{"compound": "MnIr3Al2(10-10) slab", "space_group": "P-3m1", "system": "11.0 Å thin film", "method": "optB88-vdW", "net spin moment [Bohr magnetons per atom]": 0.63}
{"compound": "ZrS2", "space_group": "R-3m", "method": "rev-vdW-DF2", "G_VRH [GPa]": 20.35, "VRH-averaged elastic modulus E [GPa]": 51.54, "elastic modulus C11 [GPa]": 132.6, "elastic modulus C12 [GPa]": 27.39, "elastic modulus C13 [GPa]": 9.59}
{"compound": "Ni3TeO8", "space_group": "P2", "method": "r2SCAN+U", "Ni 3d PDOS per atom integrated over occupied states": 8.0, "mean energy of the filled nickel 3d states measured from the Fermi level [eV]": -3.54, "Te 5s PDOS per atom integrated over occupied states": 0.7, "mean energy of the filled tellurium 5s states measured from the Fermi level [eV]": -10.18, "Te 5p PDOS per atom integrated over occupied states": 1.2, "mean energy of the filled tellurium 5p states measured from the Fermi level [eV]": -6.06}
{"compound": "UNi2B2C", "space_group": "I4/mmm", "method": "PBEsol+SOC", "mean density of states in a window of roughly ±0.4 eV centred on EF [states/eV per atom]": 1.042, "maximum site-projected spin moment [Bohr magnetons]": 0.612, "maximum absolute m_orb over all atomic sites [Bohr magnetons]": 0.543}
{"compound": "Sc2N", "space_group": "P63mc", "system": "+3.6% biaxial strain in the (11-20) plane", "method": "r2SCAN", "εzz (z normal to the (11-20) plane) [%]": -1.342}
{"compound": "PtSc7Br12", "space_group": "R-3", "method": "r2SCAN+rVV10 shifted to the HSE06 gap", "computed absorption onset relative to the band gap [eV]": 0.10, "E_onset (direct absorption, α = 10/μm) [eV]": 1.73, "ideal solar cell efficiency for a 0.5 μm thick absorber with direct absorption only [%]": 26.5}
{"compound": "LiNbS2", "space_group": "P-6m2", "method": "MVS", "average electron effective mass [m_0]": 0.49}
{"compound": "rhombohedral AgBiSe2", "space_group": "R-3m", "system": "(10-11) surface, ending in half a plane of Bi over Se, from the bulk band edges", "method": "r2SCAN", "surface ionization potential (IP) [eV]": 4.21}
{"compound": "NiPtCu", "space_group": "P4/nmm", "method": "r2SCAN", "Ni 3d contribution to N(EF) in states per eV per Ni atom": 0.81, "Pt 5d contribution to N(EF) in states per eV per Pt atom": 0.41, "Cu 3d contribution to N(EF) in states per eV per Cu atom": 0.12}
{"compound": "SrGeCl6", "space_group": "R-3m", "method": "PET-MAD-S 1.6 (machine-learned potential)", "volume [Å^3/atom]": 29.5}
{"compound": "CsCuO2", "space_group": "Cmcm", "method": "r2SCAN", "mass-specific isochoric heat capacity at 298 K [J/g·K]": 0.351}
{"compound": "Y5MgAl3", "space_group": "P63/mcm", "method": "r2SCAN", "interband imaginary permittivity ε″ at 0.5 eV": 49, "interband imaginary permittivity ε″ at 0.75 eV": 39, "interband imaginary permittivity ε″ at 1 eV": 41, "interband imaginary permittivity ε″ at 1.25 eV": 31, "interband imaginary permittivity ε″ at 1.5 eV": 24, "interband imaginary permittivity ε″ at 2 eV": 12}
{"compound": "TiNi4Zn5", "space_group": "P4/mmm", "method": "r2SCAN", "average Bader volume of Ti [Å³]": 12.1, "average Bader volume of Ni [Å³]": 12.1, "average Bader volume of Zn [Å³]": 12.5}
{"compound": "P-1 CaGe2O5(10-1) with a Pnma Co2Si(100) overlayer", "method": "r2SCAN+rVV10", "closest atomic contact across the interface [Å]": 1.86, "interface dipole [eV]": -2.18}
{"compound": "HfFeAl", "space_group": "P-62m", "method": "r2SCAN", "volume [Å^3/atom]": 15.9}
{"compound": "BiNbO3(O2)", "space_group": "P21/c", "method": "r2SCAN+rVV10", "computed smallest valence-to-conduction band separation at the same k-point [eV]": 2.71}
{"compound": "Ba4Ti11O26", "space_group": "P1", "method": "r2SCAN", "shear modulus [GPa]": 62.3, "E [GPa]": 161, "Poisson's coefficient ν": 0.29, "density [g cm⁻³]": 4.64, "inverse volume compressibility [GPa]": 122, "elastic anisotropy (universal index)": 0.62}
{"compound": "WGa3", "space_group": "Pmm2", "method": "r2SCAN+D3(BJ)-ATM", "heat of formation [eV per atom]": 0.13}
{"compound": "CdZn4Se4S", "space_group": "Imm2", "system": "Cd vacancy (V_Cd)", "method": "r2SCAN with HSE06 band edges", "remark": "further charges may be stable", "free-to-bound emission linewidth at 300 K (electron capture in charge state -1) [eV]": 0.36}
{"compound": "LiBaBO3", "space_group": "P21/c", "method": "r2SCAN", "RMS atomic displacement (Li, a axis, 298 K) [Å]": 0.115, "rms displacement of Li along the b axis at 298 K [Å]": 0.102, "rms displacement of Li along c at 298 K [Å]": 0.111, "RMS atomic displacement (Ba, a axis, 298 K) [Å]": 0.090, "rms displacement of Ba along the b axis at 298 K [Å]": 0.084, "rms displacement of Ba along c at 298 K [Å]": 0.090}
{"compound": "ordered HgSe0.6Te0.4", "space_group": "Imm2", "method": "Stillinger-Weber (force field)", "incompressibility [GPa]": 47}
{"compound": "Cd2Mg2SSe3", "space_group": "P3m1", "method": "MACE-MPA-0 (machine-learned potential)", "frequency of the lowest Γ-point optical mode (negative values denote imaginary frequencies) [1/cm]": 31.16}
{"compound": "Lu2CoAl3", "space_group": "P63/mmc", "method": "r2SCAN", "remark": "metallic, and in good metals electrons carry most of the heat", "B/G ratio": 1.32, "vl [km/s]": 5.04, "transverse sound velocity [km/s]": 3.09, "average sound velocity [km/s]": 3.41, "Debye temperature θD [K]": 390, "lower limit of lattice thermal conductivity [W/(m K)]": 0.92}
{"compound": "ZnAs2O4", "space_group": "P21/c", "system": "Dy-on-Zn substitution (Dy_Zn), in the growth environment that most promotes this defect", "method": "r2SCAN+rVV10 with HSE06 band edges", "formation energy in the +1 charge state with the Fermi level at the valence band maximum [eV]": -0.92, "formation energy in the 0 charge state with the Fermi level at the valence band maximum [eV]": 2.57, "formation energy in the -1 charge state with the Fermi level at the valence band maximum [eV]": 6.19}